rev-vdW-DF2 predicts that Pb2Sn2TeSe3 (Cm) has a cell volume V of 938.4 Å³ and a number of formula units Z of 4.